Calculated properties

Calculations on As$_4$SSn$_5$ in I4/mmm with DFT-r2SCAN yield a colour CIELAB (L*) of 87, a colour CIELAB (a*) of -2, a colour CIELAB (b*) of -1 and a colour CIELAB (C*) of 2.

Calculations on Rh$_3$Sn$_4$Sr$_2$ in Fmmm with DFT-r2SCAN yield a colour CIELAB (L*) of 79, a colour CIELAB (a*) of -1, a colour CIELAB (b*) of 2 and a colour CIELAB (C*) of 2.

With DFT-r2SCAN, we obtain for ordered Hf$_{0.5}$Zr$_{0.5}$B$_2$ in P6/mmm a colour CIELAB (L*) of 77, a colour CIELAB (a*) of 0.00, a colour CIELAB (b*) of 1 and a colour CIELAB (C*) of 1.

Calculations on InS$_2$Se$_3$Y$_6$ in C2/m with DFT-r2SCAN yield a colour CIELAB (L*) of 69, a colour CIELAB (a*) of 4, a colour CIELAB (b*) of 10 and a colour CIELAB (C*) of 11.

Calculations on Au$_3$Mg$_5$Sr in Cmcm with DFT-r2SCAN yield a colour CIELAB (L*) of 88, a colour CIELAB (a*) of 0.00, a colour CIELAB (b*) of 4 and a colour CIELAB (C*) of 4.

Calculations on AgFePt$_4$ in P4/mmm with DFT-r2SCAN yield a colour CIELAB (L*) of 86, a colour CIELAB (a*) of 0.00, a colour CIELAB (b*) of 3 and a colour CIELAB (C*) of 3.

Calculations on Y3RhPd2In3 in P-62m with DFT-r2SCAN yield a colour CIELAB (L*) of 73, a colour CIELAB (a*) of 1, a colour CIELAB (b*) of -5 and a colour CIELAB (C*) of 5.

Calculations on Fe$_2$La$_2$Mg in Cmmm with DFT-r2SCAN yield a colour CIELAB (L*) of 79, a colour CIELAB (a*) of 0.00, a colour CIELAB (b*) of 3 and a colour CIELAB (C*) of 3.

With DFT-r2SCAN, we obtain for Au$_2$Mg$_3$Sr in P6/mmm a colour CIELAB (L*) of 91, a colour CIELAB (a*) of -1, a colour CIELAB (b*) of 5 and a colour CIELAB (C*) of 5.

With DFT-r2SCAN, we obtain for Ba$_2$Ga$_3$SiZn$_4$ in P-4m2 a colour CIELAB (L*) of 77, a colour CIELAB (a*) of 2, a colour CIELAB (b*) of -1 and a colour CIELAB (C*) of 2.

Calculations on AlBa$_2$GaZn$_6$ in C2/m with DFT-r2SCAN yield a colour CIELAB (L*) of 82, a colour CIELAB (a*) of -2, a colour CIELAB (b*) of 1 and a colour CIELAB (C*) of 2.

With DFT-r2SCAN, we obtain for Pt$_2$Si$_2$Tm in I4/mmm a colour CIELAB (L*) of 76, a colour CIELAB (a*) of -1, a colour CIELAB (b*) of 5 and a colour CIELAB (C*) of 5.

With r²SCAN+rVV10, we obtain for Au$_2$BiCa$_2$ in P4/mbm a colour CIELAB (L*) of 84, a colour CIELAB (a*) of -1, a colour CIELAB (b*) of 18 and a colour CIELAB (C*) of 18.

With DFT-r2SCAN, we obtain for Co$_5$Si$_3$ in P6$_3$/mcm a colour CIELAB (L*) of 74, a colour CIELAB (a*) of 1, a colour CIELAB (b*) of 5 and a colour CIELAB (C*) of 5.

Calculations on SrAgInSn2 in I-4m2 with DFT-r2SCAN yield a colour CIELAB (L*) of 81, a colour CIELAB (a*) of -1, a colour CIELAB (b*) of 4 and a colour CIELAB (C*) of 4.

Calculations on RhRu$_2$Zr$_4$ in R-3m with DFT-r2SCAN yield a colour CIELAB (L*) of 75, a colour CIELAB (a*) of 5, a colour CIELAB (b*) of 0.00 and a colour CIELAB (C*) of 5.